Formula, Space group, Theory, Remark, Result
cubic SnMg2, -, PW91, -, cell volume 313.9 Å³; number of atoms in the cell 12; volume per atom 26.16 Å³
Sn4NiIr, #123, r²SCAN, -, cell volume 124.4 Å³; number of formula units Z 1
TiHf2N3, #164, PET-MAD-S 1.6 (machine-learned potential), -, cell volume 65.87 Å³; number of formula units Z 1
Na3CO2I3, R-3c, PBE, -, "cell volume (hexagonal axes, 54 atoms) 2016 Å³; volume per atom 37.34 Å³"
AlAg2, #62, r²SCAN, -, cell volume 197.4 Å³; number of atoms in the cell 12
TaCsN2, #122, r2SCAN+rVV10, -, cell volume 334.9 Å³; number of formula units Z 4
stannite-type InZn2CuS4, -, r2SCAN+rVV10, -, cell volume 321.8 Å³; number of atoms in the cell 16
ordered Sn0.25Si0.25Ge0.5, #160, PBE, -, "cell volume (hexagonal axes, 12 atoms) 309.6 Å³"
BiSbV2O8, #30, MACE-MPA-0 (machine-learned potential), -, cell volume 332.0 Å³; number of atoms in the cell 24
YLaO3, #156, PBEsol, -, cell volume 73.12 Å³; number of formula units Z 1
Nb2Si2CN, #99, r²SCAN, -, cell volume (Z = 1) 69.27 Å³; volume per atom 11.55 Å³
ordered Mg0.4Cd0.6S, #166, OFR2, -, "cell volume (hexagonal axes, 30 atoms) 565.0 Å³"
LuBiSe3, R3m, r2SCAN+rVV10, -, cell volume (hexagonal axes) 417.3 Å³; number of formula units Z 3
TmAsO4, I41/amd, r²SCAN, -, cell volume 301.7 Å³; number of atoms in the cell 24
Cd2Hg6SeS3Te4, #6, Stillinger-Weber (force field), -, cell volume (16 atoms) 471.5 Å³; volume per atom 29.47 Å³
MoTi2Zn, #123, r²SCAN, -, cell volume 62.69 Å³; number of atoms in the cell 4
SrCaMgTeO6, Cm, PBEsol, -, cell volume 241.6 Å³; number of formula units Z 2; volume per atom 12.08 Å³
demicheleite-(Br) (BiSBr), Pnma, r2SCAN+D4, -, cell volume (12 atoms) 333.2 Å³
BiZnI, #63, MACE-MPA-0+D3(BJ) (machine-learned potential), -, cell volume 411.0 Å³; number of atoms in the cell 12; volume per atom 34.25 Å³
MoSi2, Cmcm, PBEsol, -, cell volume (12 atoms) 161.5 Å³; volume per atom 13.46 Å³
BiMg2KCsSb, #39, r²SCAN, -, cell volume (48 atoms) 1728 Å³
VZr3C4, #221, PET-OMat-S (machine-learned potential), -, cell volume (Z = 1) 96.99 Å³; volume per atom 12.12 Å³
Rb3LuO6, #176, r²SCAN, -, cell volume 412.8 Å³; number of atoms in the cell 20
Mg6GaAl, Amm2, r2SCAN+rVV10, -, cell volume 326.5 Å³; number of formula units Z 2
CaCu2Sn, P4/mmm, r²SCAN, -, cell volume (4 atoms) 76.12 Å³; volume per atom 19.03 Å³
MgY2, P4/mmm, PET-OMat-S (machine-learned potential), -, cell volume 176.0 Å³; number of formula units Z 2
C4Si, R3m, r²SCAN, -, cell volume (hexagonal axes) 227.4 Å³; number of atoms in the cell 30
VMoSi3C5, P3m1, SCAN+rVV10, -, cell volume (10 atoms) 109.6 Å³
GeSnO3, #38, PBE, -, cell volume (Z = 2) 137.6 Å³
Ti2ZrHf3N6, #2, PBEsol, doubtful: it relaxed to a cell whose proportions differ from the given one's by over 8%, cell volume 130.0 Å³; number of formula units Z 1
CdSnO2, P4mm, r2SCAN+D3(BJ), -, cell volume 66.75 Å³; number of formula units Z 1; volume per atom 16.69 Å³
NaSr2IO6, P21/c, HSE06, -, cell volume 274.6 Å³; number of atoms in the cell 20